GGA-PBEsol run on Zn5SSe2Te2 in #8 finished: unit cell volume = 475.1 Å³, number of formula units Z = 2
SevenNet-l3i5 (machine-learned potential) run on La2Y3Ta2O12 in #12 finished: unit cell volume = 552.7 Å³, number of formula units Z = 2
GGA-PBEsol run on Ti3NbCoAl5 in P4mm finished: unit cell volume = 149.7 Å³, number of formula units Z = 1, volume per atom = 14.97 Å³
r2SCAN+rVV10 run on C17H10Br2F2N6 in #11 finished: unit cell volume = 829.5 Å³, number of formula units Z = 2
GGA-PBEsol run on Hf6C2O in #162 finished: unit cell volume = 139.3 Å³, number of atoms in the cell = 9, volume per atom = 15.47 Å³
r2SCAN meta-GGA run on CuCr2S3Cl in #166 finished: unit cell volume (hexagonal axes, Z = 6) = 752.6 Å³
DFT-LDA run on YN in #225 finished: unit cell volume = 111.3 Å³, number of atoms in the cell = 8
r2SCAN meta-GGA run on Na2IrP in #129 finished: unit cell volume = 187.0 Å³, number of formula units Z = 2
r2SCAN+rVV10 run on Pt2Sb3Te in #6 finished: unit cell volume = 144.8 Å³, number of formula units Z = 1
EAM (force field) run on Ag7Al3 in #25 finished: unit cell volume = 168.7 Å³, number of formula units Z = 1
vdW-DF2 run on alpha-MnS in #225 finished: unit cell volume = 148.2 Å³, number of formula units Z = 4
r2SCAN meta-GGA run on LaRh2SbAs in #129 finished: unit cell volume = 202.7 Å³, number of atoms in the cell = 10